DFT results

formula & symmetry & system & functional & remark & result \\
\hline
V$_2$FeSe$_4$ & Cm & - & r²SCAN+U and HSE06 & signs depend on the cell's orientation & piezoelectric coefficient d$_{31}$ -2.9 pC/N; piezoelectric coefficient d$_{32}$ 1.3 pC/N; piezoelectric coefficient d$_{33}$ -0.6 pC/N; piezoelectric coefficient d$_{34}$ -0.1 pC/N; piezoelectric coefficient d$_{35}$ 0.0 pC/N; piezoelectric coefficient d$_{36}$ 1.0 pC/N \\
Ba3NiNb2O9 & P-3m1 & neutral Ba vacancy, site 2d at 1/3 2/3 0.34, Ba-rich & r²SCAN+U & - & defect formation energy 9.67 eV \\
C$_4$H$_6$N$_2$O$_6$ & P$\bar{1}$ & - & r²SCAN + SOC & - & energy separation of the spin-split valence bands 0.00 meV; spin-splitting coefficient α$_{VB}$ 0.00 eV Å; conduction-band spin splitting 0.00 meV; linear spin-splitting coefficient of the conduction band 0.00 eV Å \\
PtSrGe & I4$_1$md & - & DFT-HSE06 & - & computed bandgap energy 0.00 eV \\